{"formula": "PtNiCu2Al4", "sg": "Pmmm", "xc": "PET-OMat-S (machine-learned potential)", "volume of the conventional unit cell (Z = 1) [Å³]": 106.8}
{"formula": "tetragonal Cu2CoTi", "sg": "P4mm, tetragonal", "xc": "EAM (force field)", "remark": "doubtful: it relaxed to a cell whose proportions differ from the given one's by over 8%", "volume of the conventional unit cell [Å³]": 52.85, "number of formula units Z": 1, "volume per atom [Å³]": 13.21}
{"formula": "trigonal RhRu5", "sg": "P-3m1, trigonal", "xc": "PET-OMat-S (machine-learned potential)", "unit cell volume [Å³]": 165.8, "number of formula units Z": 2}
{"formula": "orthorhombic AgNdAs2", "sg": "Pnma, orthorhombic", "xc": "r2SCAN meta-GGA", "unit cell volume [Å³]": 350.7, "number of formula units Z": 4}